First-principles data

Calculations on a substitutional K impurity at the Ba site (KBa) in AuLaBaTeSe2 (space group Cmcm) with HSE06 yield a transition level above valence band (0/-1) of 0.03 eV and a transition level below conduction band (0/-1) of 1.74 eV.
With PBEsol, we obtain for Nb3N2 (space group R-3c) a density of states within about 0.2 eV of the Fermi level of 0.510 states/eV per atom, a shear modulus (Hill average) of 137.9 GPa, a Young's modulus (Hill average) of 357.7 GPa, an elastic constant C11 of 476.8 GPa, an elastic constant C12 of 182.4 GPa and an elastic constant C13 of 220.5 GPa.